First-principles data

formula & symmetry & functional & cell volume V [Å³] & number of atoms in the cell \\
\hline
ordered Al0.75Ga0.25As & P-43m & DFT-PBEsol & 183.0 & 8 \\